First-principles data

Zn₃La (space group No. 59); HSE12s; unit cell volume: 173.9 Å³; number of atoms in the cell: 8
chalcopyrite AgGaSe2 (space group I-42d); r2SCAN+rVV10; unit cell volume: 391.5 Å³; number of formula units Z: 4
TaHfSi (space group No. 129); DFT (r2SCAN); cell volume V (6 atoms): 106.3 Å³
LuIn4GaN6 (space group C2/m); DFT (r2SCAN); volume of the unit cell (24 atoms): 294.6 Å³; volume per atom: 12.28 Å³
BaSr3Zn2 (space group P4mm); PBEsol+D3(BJ); volume of the unit cell: 204.9 Å³; number of formula units Z: 1
klockmannite copper(II) selenide; PET-MAD (a learned potential that was trained on r2SCAN), at its own relaxed structure and not DFT's; unit-cell volume (12 atoms): 239.3 Å³; volume per atom: 19.94 Å³
SiGe (space group P3m1); DFT-PBEsol; unit cell volume: 127.6 Å³; number of atoms in the cell: 6
NbHf₅C₃ (space group No. 157); DFT (r2SCAN); unit cell volume: 143.9 Å³; number of formula units Z: 1
ICl (iodine monochloride) (space group No. 14); PBE+D3; volume of the unit cell: 547.7 Å³; number of atoms in the cell: 16
CuSiP2 (space group I-42d); PET-MAD-S 1.6 (machine-learned potential); cell volume V: 282.8 Å³; number of formula units Z: 4
K4Li2AsP (space group Amm2); PET-OMAD-S+D3(BJ) (machine-learned potential); cell volume (16 atoms): 425.0 Å³
PbTi₂Zr₂Sb (space group No. 107); PET-OMAD-S (machine-learned potential); conventional cell volume (12 atoms): 246.0 Å³
Sn₄PtPd₂ (space group No. 12); hybrid DFT (HSE06); volume of the conventional unit cell: 286.7 Å³; number of formula units Z: 2
WNbSSe₃ (space group No. 156); HSE06+D3(BJ); unit cell volume (6 atoms): 114.4 Å³; volume per atom: 19.06 Å³
In₅Mg₃Au₄ (space group No. 215); HISS; unit-cell volume (Z = 1): 272.0 Å³; volume per atom: 22.67 Å³
Bi3Te2Se (space group P-3m1); PBE+D4; cell volume: 389.4 Å³; number of atoms in the cell: 12
pyrochlore Zr₂Lu₂O₇; DFT-PBEsol; volume of the conventional unit cell: 1112 Å³; number of atoms in the cell: 88; volume per atom: 12.64 Å³
Ho2ScRu2Si3 (space group Cmcm); DFT-PBEsol; unit-cell volume (Z = 4): 570.9 Å³
RhSeSO₈ (space group No. 8); r2SCAN+D3(BJ) (remark: doubtful: it relaxed to a cell whose proportions differ from the given one's by over 8%); unit cell volume (Z = 2): 292.5 Å³
Ga₂Ir₄SrGe₄ (space group No. 121); SevenNet-0 (machine-learned potential); unit cell volume (Z = 2): 413.0 Å³
Al₅PtCuNi₂Ir (space group No. 8); DFT-PBE; cell volume V (20 atoms): 289.2 Å³
Sn2CGe (space group Pmm2); DFT-PBE; volume of the conventional unit cell (Z = 1): 90.18 Å³; volume per atom: 22.54 Å³
BiPtLi (space group No. 216); DFT-PBEsol; volume of the unit cell: 250.4 Å³; number of formula units Z: 4
ilmenite-type lithium metaarsenate; DFT (r2SCAN); unit cell volume (hexagonal axes, Z = 6): 284.7 Å³